Simulation summary

We ran r2SCAN+rVV10 on the (10-1) face of (S4)(S6)(As4O6)2 (Cm, monoclinic) and found that its surface formation energy is 0.1 J/m2.
When the (100) face of ordered W0.25Mo0.75C (Pmn21, orthorhombic) (thickness t = 4.3 Å) is calculated with GGA-PBEsol, the surface formation energy is 3.9 J/m2.
We ran r²SCAN on the (10-11) face of Ti3GaC2 MAX phase and found that its surface formation energy is 2.3 J/m2.
When the (11-20) face of YTlGeBr6 (P312, trigonal) (thickness t = 10.8 Å) is calculated with PET-OMat-S (machine-learned potential), the surface formation energy is 0.1 J/m2.